GeNbSbO5 in P1
functional: r²SCAN+rVV10
unit-cell volume (Z = 10): 1050 Å³

Ag3PTe2S2 in Pmn2_1, no. 31
functional: r²SCAN
unit-cell volume (Z = 2): 402.2 Å³

URu2Si2 in I4/mmm
functional: r²SCAN0
unit-cell volume (Z = 2): 164.8 Å³

double perovskite OsCuSr2O6
functional: SevenNet-0 (machine-learned potential)
unit-cell volume (20 atoms): 254.0 Å³